bilayer ZrTeS by r2SCAN+rVV10 -> out-of-plane interlayer force constant per unit area 52.9 GPa/nm, shear stiffness K<sub>s</sub> 15.6 GPa/nm, vertical distance between the layers' facing surface atoms 3.20 Å
bilayer CoSb<sub>2</sub>O<sub>3</sub>Br<sub>2</sub> by r2SCAN+rVV10 (remark: this method failed a lab check: normal stiffness) -> out-of-plane interlayer force constant per unit area 41.3 GPa/nm
bilayer Nb<sub>2</sub>Se by r2SCAN+rVV10 -> out-of-plane interlayer force constant per unit area 75.9 GPa/nm, shear stiffness K<sub>s</sub> 31.9 GPa/nm, vertical distance between the layers' facing surface atoms 2.77 Å
bilayer NbNiTe<sub>5</sub> by r2SCAN+rVV10 -> out-of-plane interlayer force constant per unit area 59.3 GPa/nm, shear stiffness K<sub>s</sub> 11.1 GPa/nm, vertical distance between the layers' facing surface atoms 2.253 Å
bilayer GaSe by r2SCAN+rVV10 -> out-of-plane interlayer force constant per unit area 40.5 GPa/nm, shear stiffness K<sub>s</sub> 11.8 GPa/nm, vertical distance between the layers' facing surface atoms 3.300 Å